| Compound | Space group | System | Functional | Isochoric heat capacity at T = 298 K from harmonic lattice dynamics (DFT-PBEsol) [J/(mol K)] |
|---|---|---|---|---|
| LaPd$_2$Ge$_2$ | I4/mmm | element: Ge | PBEsol, harmonic, at constant volume | 120.0 |
| LuCoO3 perovskite | Pnma | - | PBEsol, harmonic, at constant volume | 95.0 |